Simulation summary

At the GGA-PBEsol level, Sr2ZrRuO6 (C2/m, no. 12) shows a cell volume of 255.8 Å³ and a number of atoms in the cell of 20.
At the HSE06 hybrid DFT level, Ni7O8 (Fm-3m, no. 225) shows a cell volume of 568.8 Å³ and a number of atoms in the cell of 60.
At the AM05 level, Ti5Ir3 (P4/mmm, no. 123) shows a cell volume (Z = 1) of 118.3 Å³.
According to SevenNet-l3i5 (machine-learned potential), SrPbAlNbO6 (F-43m, no. 216) has a cell volume (Z = 4) of 494.5 Å³.
At the r2SCAN+rVV10 level, CoGa2VTe6 (P63/mmc) shows a cell volume of 538.6 Å³ and a number of atoms in the cell of 20.
According to r2SCAN+D3(BJ), C8H7NSe2 (P21, no. 4) has a cell volume of 424.8 Å³ and a number of atoms in the cell of 36.
According to MS2, A15 Cr3Ga (Pm-3n) has a cell volume of 96.40 Å³ and a number of formula units Z of 2.
According to GGA-PBEsol, Al3In5P2As2Sb4 (Cm) has a cell volume of 905.5 Å³ and a number of formula units Z of 2.
According to rev-vdW-DF2, TiPt2Se4Te2 (Cm, no. 8) has a cell volume (18 atoms) of 414.8 Å³ and a volume per atom of 23.05 Å³.
According to GGA-PBE, V4Ni4PbSi3 (P-43m) has a cell volume of 177.2 Å³ and a number of formula units Z of 1.
According to GGA-PBEsol, LuYIr6B4 (P6/mmm, no. 191) has a cell volume of 157.4 Å³ and a number of atoms in the cell of 12.
According to DFT-LDA, Sn3SO6 (Cmcm) has a cell volume (Z = 4) of 650.1 Å³.
According to SevenNet-0 (machine-learned potential), Ti2TaPd3Si3 (Amm2) has a cell volume of 271.3 Å³ and a number of atoms in the cell of 18.
At the r2SCAN meta-GGA level, indium fluoride (Fm-3m, no. 225) shows a cell volume (16 atoms) of 156.4 Å³.
According to MACE-MPA-0 (machine-learned potential), In6N2P3Sb (Pm, no. 6) has a cell volume (12 atoms) of 283.1 Å³.
According to r2SCAN+D3(BJ), HfPt2S6 (R-3, no. 148) has a cell volume (hexagonal axes, Z = 3) of 549.9 Å³ and a volume per atom of 20.37 Å³.
According to PET-MAD-S 1.6 (machine-learned potential), CsHBr2 (I4/mcm, no. 140) has a cell volume (16 atoms) of 552.9 Å³.
According to MACE-MPA-0 (machine-learned potential), SrLaFeTiO6 (F-43m, no. 216) has a cell volume of 494.5 Å³, a number of formula units Z of 4 and a volume per atom of 12.36 Å³.
At the PET-OMAD-S+D3(BJ) (machine-learned potential) level, Li2Ag2TiS4 (I-42m, no. 121) shows a cell volume (18 atoms) of 336.1 Å³ and a volume per atom of 18.67 Å³.
At the GGA-PBEsol level, FeTi2O4 (Fd-3m, no. 227) shows a cell volume of 593.4 Å³ and a number of formula units Z of 8.
At the SevenNet-l3i5 (machine-learned potential) level, α-cristobalite silica (P41212, no. 92) shows a cell volume of 184.9 Å³ and a number of atoms in the cell of 12.
At the DFT-LDA level, CaMg7 (P-6m2, no. 187) shows a cell volume (Z = 1) of 188.1 Å³ and a volume per atom of 23.51 Å³.
At the r2SCAN meta-GGA level, Y3Pd2In3 (P-62m) shows a cell volume of 187.0 Å³ and a number of atoms in the cell of 8.
According to r2SCAN+rVV10, YScTe3 (Cmcm, no. 63) has a cell volume (Z = 4) of 586.2 Å³.
At the r2SCAN meta-GGA level, Co3Pt5 (P4/mmm, no. 123) shows a cell volume (Z = 1) of 111.1 Å³.
At the r2SCAN meta-GGA level, GaAlP2 (Pmn21, no. 31) shows a cell volume of 163.4 Å³ and a number of formula units Z of 2.
At the MACE-MPA-0 (machine-learned potential) level, Sc3S4 (I-43d, no. 220) shows a cell volume of 500.0 Å³ and a number of formula units Z of 4.
At the r2SCAN meta-GGA level, Tl2Pd2O5 (P42/mmc, no. 131) shows a cell volume (18 atoms) of 255.8 Å³.
According to GGA-PBE, WRe3 (P4/mmm, no. 123) has a cell volume (Z = 1) of 61.27 Å³.
At the r2SCAN0 level, Sc3AlO6 (R-3, no. 148) shows a cell volume (hexagonal axes) of 649.8 Å³ and a number of formula units Z of 6.
According to r2SCAN meta-GGA, Na3PuV2S6 (C2/m, no. 12) has a cell volume (24 atoms) of 471.4 Å³ and a volume per atom of 19.64 Å³.
At the DFT-LDA level, ScYN2 (P4/mmm) shows a cell volume (Z = 1) of 50.06 Å³.